Calculated properties

Q: What does DD-RSH-CAM give for Cs2TaOCl5 in I4mm?
A: The calculated direct band gap is 6.208 eV.

Task: estimate the GGA-PBEsol result for RhCu7 in Fm-3m (-1% biaxial strain in the (001) plane).
Answer: N(E) within ~0.2 eV of EF 0.453 states/eV per atom, total energy per atom referenced to zero strain 1.256 meV/atom and ⟨σ∥⟩ (tension positive) -1.663 GPa

Task: estimate the HSE06 with spin–orbit coupling result for electrons in the conduction band of NaCaSiO3(OH) in P21.
Answer: maximum power factor per unit relaxation time (PF/τ) at room temperature 2.8 ×10¹⁰ W/(m K² s), maximum power factor per unit relaxation time (PF/τ) at 600 K 8.0 ×10¹⁰ W/(m K² s) and maximum power factor per unit relaxation time (PF/τ) at 900 K 14 ×10¹⁰ W/(m K² s)

Task: estimate the r²SCAN result for SrAgP3O9 in P-1.
Answer: energy above the ground-state hull 0.0 meV/atom, cohesion energy 5.26 eV/atom and mass density 3.81 g/cm^3

Q: What does r2SCAN+U shifted to the HSE06 gap give for K2Ce2CoO6 in C2/m?
A: The RI (λ = 589 nm, ⊥ ab plane) is 1.80, the nb(589 nm) is 2.00 and the refractive index na at 589 nm is 2.04.

Q: What does r2SCAN+rVV10 give for K2TlLaI6 in R3?
A: The energy above the ground-state hull is 66 meV/atom, the cohesion energy is 3.20 eV/atom, the mass density is 4.13 g/cm^3 and the energy of formation including the spin-orbit interaction is -1.454 eV/atom.

Q: What does r²SCAN give for Hf2Mo in Cmcm (+2% uniaxial strain along [010]) (remark: without LO-TO splitting)?
A: The highest-frequency Γ mode without LO–TO splitting is 188 cm⁻¹.

Q: What does r2SCAN+rVV10 and r2SCAN give for HgO in P3221?
A: The Fröhlich α (electrons) is 2.71, the electron polaron stabilization energy is 102 meV, the Fröhlich electron-phonon coupling parameter for holes is 2.21, the Eb (hole polaron) is 83 meV, the effective mass of the hole polaron is 2.5 mₑ and the average longitudinal optical (LO) phonon energy is 36 meV.

Task: estimate the r²SCAN result for CaRhPdP2 in I-4m2.
Answer: bare plasma frequency ωpl 3.93 eV, root-mean-square Fermi velocity 4.59 ×10⁵ m/s, product of resistivity and mean free path 17.4 ×10⁻¹⁶ Ω m², lowest plasma frequency ωp 2.94 eV, ħω_p (max) 5.38 eV and ρ × λ (best axis) 10.2 ×10⁻¹⁶ Ω m²

Q: What does MACE-MPA-0 (machine-learned potential) give for Ag2GeMoN4 in I-4?
A: The lowest ω_opt(Γ) (< 0 if imaginary) is 21.07 cm⁻¹.

Task: estimate the r²SCAN result for Ti5Pd6Zn in Immm.
Answer: bare plasma frequency ωpl 2.64 eV, root-mean-square Fermi velocity 2.34 ×10⁵ m/s, product of resistivity and mean free path 19.0 ×10⁻¹⁶ Ω m², lowest plasma frequency ωp 2.46 eV, ħω_p (max) 2.73 eV and ρ × λ (best axis) 16.9 ×10⁻¹⁶ Ω m²

Q: What does r²SCAN give for IrAuZn2 in P4/mmm?
A: The ε1 at 633 nm is 2.4 and the imaginary dielectric function ε2(633 nm) is 19.

Q: What does HSE give for neutral H in an interstitial position in LaPdAgSn2 in P4/nmm (30-atom cell)?
A: The N(E) within ~0.4 eV of EF is 0.328 states/eV per atom.

Q: What does r²SCAN give for a substitutional Si impurity complexed with a C self-interstitial in cubic diamond (carbon)?
A: The binding energy ((Si_C–C_i)^• formed from Si_C^× + C_i^•, positive means attraction) is 1.04 eV, the binding energy ((Si_C–C_i)^× formed from Si_C^× + C_i^×, positive means attraction) is 1.18 eV and the binding energy ((Si_C–C_i)′′ formed from Si_C^× + C_i′′, positive means attraction) is 2.92 eV.

Q: What does r²SCAN give for Mn2CoSi in I4/mmm?
A: The imaginary part of the dielectric constant due to interband transitions at 0.5 eV is 32, the imaginary part of the dielectric constant due to interband transitions at 0.75 eV is 24, the imaginary part of the dielectric constant due to interband transitions at 1 eV is 21, the imaginary part of the dielectric constant due to interband transitions at 1.25 eV is 16, the imaginary part of the dielectric constant due to interband transitions at 1.5 eV is 18 and the imaginary part of the dielectric constant due to interband transitions at 2 eV is 19.

Q: What does r²SCAN give for CsDyMo2O8 in P2/c (remark: 4f levels left out)?
A: The energy above the ground-state hull is 0.0 meV/atom and the mass density is 5.28 g/cm^3.